crystal & space group & system & method & remark & result & measured \\
\hline
C12H12B2N4 & P21/c & - & r²SCAN+rVV10 & - & calculated lowest direct bandgap 3.42 eV & - \\
Ba2 Ga4 Pd1 Zn3 & No. 115 & - & DFT (r2SCAN) & - & mass per unit volume 6.50 g/cm3 & - \\
sodium cuprate(III) & No. 58 & temperature: 300 & Boltzmann equation in PET-MAD, on a structure that the potential relaxed and DFT didn't & - & mean lattice thermal conductivity κ_L at 300 K (BTE, machine learning potential) 12.72 W m⁻¹ K⁻¹; largest principal value of the lattice thermal conductivity tensor at 300 K (machine learning interatomic potential, phonon BTE) 28.61 W m⁻¹ K⁻¹; LTC in the most thermally resistive direction at 300 K from the phonon Boltzmann equation with MLIP force constants 4.23 W m⁻¹ K⁻¹; MLIP-based Boltzmann-transport lattice thermal conductivity anisotropy (highest/lowest direction) at 300 K 6.77; average isotopically pure lattice thermal conductivity at 300 K (BTE, machine-learning potential) 12.85 W m⁻¹ K⁻¹; average fractional linewidth Γ/ω at T = 300 K from the phonon BTE with an ML potential 2.48 % & - \\
Al4 Au5 & No. 71 & - & DFT (r2SCAN) & - & volume 16.5 A^3/atom & - \\
Rh2 Si2 U1 & No. 139 & - & DFT (r2SCAN) & - & 3p orbital population per Si atom (occupied states) 2.6; normalized first moment of the occupied Si 3p projected density of states about E_F -4.06 eV & - \\
sodium dineptunate & No. 14 & - & r²SCAN+U & - & Np–O nearest-neighbor distance 1.83 Å; Na–O nearest-neighbor distance 2.45 Å & - \\
ordered SrSe0.8S0.2 & No. 139 & - & r²SCAN+rVV10 & - & highest lattice vibrational frequency 260 cm-1; frequency of the highest longitudinal optical (LO) mode at the Γ point 260 cm-1; centroid of the phonon DOS 128 cm-1; Debye temperature θ_D from the average phonon frequency 245 K; maximum phonon gap 0 cm-1; E_ZPE 23.8 meV/atom & - \\
Ag2 As2 K1 Na3 & No. 6 & - & DFT (r2SCAN) & - & distance to the convex hull 24 meV/atom; cohesive energy 2.40 eV atom⁻¹; mass per unit volume 3.98 g/cm3 & - \\
In1 Se3 & No. 1 & - & r²SCAN+rVV10 & - & modulus of elasticity in shear 9 GPa; elastic modulus (E) 24 GPa & - \\
wurtzite CdSe & P63mc & +2% biaxial strain in the (10-10) plane, other dimensions held & hybrid DFT (HSE06) & - & calculated min. direct gap 1.415 eV & unstrained CdSe (hexagonal, P63mc): band gap 1.8 eV \\
K3BiNp2Se6 & C2/m & - & hybrid DFT (HSE06) & - & calculated E_g 2.46 eV & - \\
zinc tin phosphide & No. 115 & - & r²SCAN with spin–orbit coupling & The undoped crystal's own electrons and holes change the coefficient by 10 μV/K or more up to 10¹⁸ per cm³ at 900 K, and the second set's often at heavier doping and lower temperature too. Those values hang on the gap, and on giving electrons and holes the same relaxation time. r2SCAN usually makes a gap too narrow. HSE06 gives these bands a gap of 1.27 eV & S (undoped, 600 K) -298 μV K⁻¹; S (undoped, 900 K) -186 μV K⁻¹ & - \\
Al12 Co1 Mg16 & No. 8 & - & DFT (r2SCAN) & - & mean Bader effective charge Q_B of Mg 1.41 e; mean Bader effective charge Q_B of Co -2.95 e; mean Bader effective charge Q_B of Al -1.63 e & - \\
chalcopyrite zinc germanium phosphide & - & absolute temperature 600 K & DFT (r2SCAN) & - & median free path of the heat carriers 210 nm; median heat-carrier speed 3.3 km s⁻¹; median lifetime of the phonons responsible for heat conduction 51 ps & - \\
stannite-type CZTS & - & - & DFT (PBEsol) & doubtful: the gap is so narrow that the bands may be crossed or inverted & calculated min. direct gap 0.022 eV & - \\
F6 Fr2 Sc1 Tl1 & No. 225 & - & r²SCAN shifted to the HSE06 gap with spin–orbit coupling & - & long-wavelength index of refraction 1.66; electronic contribution to the dielectric constant 2.75; real part of the complex refractive index at 589 nm 1.68; Abbe value 43; threshold energy for direct absorption of 1 per micrometer 6.00 eV; calculated offset of the absorption onset above the band gap 0.08 eV & - \\
Ge1 In7 Ir1 O8 & No. 216 & holes & HSE06 with spin–orbit coupling & - & maximum PF/τ at 300 K 14 ×10¹⁰ W/(m K² s); maximum PF/τ at 600 K 15 ×10¹⁰ W/(m K² s); maximum PF/τ at 900 K 15 ×10¹⁰ W/(m K² s) & - \\
K2 Pa1 Se4 Y1 & No. 10 & - & r²SCAN+rVV10 & - & average Bader volume of K 21.1 Å^3; average Bader volume of Y 15.6 Å^3; average Bader volume of Pa 23.1 Å^3; average Bader volume of Se 37.7 Å^3 & - \\
H2 Ho1 O4 Tm1 & No. 6 & - & r²SCAN shifted to the HSE06 gap & - & index of refraction at 589 nm for light polarized perpendicular to the ab-plane 1.82; real part of the refractive index for E ∥ b at 589 nm 1.87; index of refraction along a at a wavelength of 589 nm 1.87 & - \\
RbSr2PuBr8 & P2/m & - & hybrid DFT (HSE06) & - & calculated lowest direct bandgap 3.46 eV & - \\
Hf2 N1 Nb1 Ti1 & No. 123 & - & DFT (r2SCAN) & - & mean Bader effective charge Q_B of Hf 1.01 e; mean Bader effective charge Q_B of Ti 1.04 e; mean Bader effective charge Q_B of Nb -1.05 e; mean Bader effective charge Q_B of N -2.02 e & - \\
Ca1 Cl6 Cr1 Na1 & No. 163 & - & r²SCAN+U+rVV10 & - & electric field gradient V_zz at Cl 11.5 ×10²¹ V/m²; chlorine electric field gradient (EFG) asymmetry parameter 0.53; magnitude of e²qQ/h at the Cl site 22.8 MHz; highest pure quadrupole resonance frequency of chlorine 11.9 MHz & - \\
Nb2O5(100) on a tetragonal MoO2(101) substrate & - & - & r²SCAN+rVV10 & it rests on a soft mode; an idealized interface; this method failed its lab check & relaxed-ion interfacial 1/C 0.8 m²/F; relaxed-ion interfacial contribution to the equivalent oxide thickness 0.3 Å & - \\
Ge4 O10 Ti1 & No. 2 & - & DFT (r2SCAN) & - & formation enthalpy -2.10 eV atom⁻¹ & - \\
Ca1 Cl5 Cu1 Rb2 & No. 36 & - & r²SCAN+rVV10 shifted to the HSE06 gap & - & long-wavelength index of refraction 1.67; electronic contribution to the dielectric constant 2.78; real part of the complex refractive index at 589 nm 1.69; zero-frequency electronic birefringence Δn(0) 0.030; birefringence Δn at 589 nm 0.036; Abbe value 42 & - \\
In(101) bonded to 4H-type SiC(11−20) & - & - & r²SCAN+rVV10 & this method failed its lab check & work of interfacial separation per unit area 1.67 J/m^2; work of adhesion (capped at twice the metal surface energy) 1.03 J/m^2; wetting angle 0 ° & In on SiC: work of adhesion 0.175 J/m² (1073 K, liquid metal) \\
Cu1 Ni2 O6 Te1 & No. 1 & - & r²SCAN+U & - & elastic tensor component C45 -4.3 GPa; elastic tensor component C46 -7.2 GPa; elastic tensor component C56 -13.4 GPa & - \\
strontium orthogermanate(001) surface & No. 14 & - & DFT (r2SCAN) & - & surface energy σ 0.83 J/m^2 & - \\
Nb3 S5 & No. 1 & - & DFT (r2SCAN) & - & elastic tensor component C11 212 GPa; elastic tensor component C12 45.3 GPa; elastic tensor component C13 54.5 GPa; elastic tensor component C22 142 GPa; elastic tensor component C23 46.8 GPa; elastic tensor component C33 185 GPa & - \\
K2MgO2 & Ibam & - & DFT (r2SCAN) & - & electric field gradient V_zz at K -3.51 ×10²¹ V/m²; potassium electric field gradient (EFG) asymmetry parameter 0.78; magnitude of e²qQ/h at the K site 5.11 MHz; highest pure quadrupole resonance frequency of potassium 2.80 MHz; electric field gradient V_zz at Mg -1.96 ×10²¹ V/m²; magnesium electric field gradient (EFG) asymmetry parameter 0.39 & - \\
Bi1 O1 Sb1 Sr4 & No. 107 & - & DFT (PBEsol) & - & harmonic average of the effective mass of holes over crystal directions 0.233 m0; modulus of rigidity (Hill average) 26.63 GPa; Hill-averaged Young's modulus 65.38 GPa; elastic constant C11 85.86 GPa; elastic constant C12 22.87 GPa & - \\
tantalum monoboride(010) surface & No. 63 & B termination above Ta & DFT (r2SCAN) & - & Δz of surface B (positive away from the slab center) -0.24 Å & - \\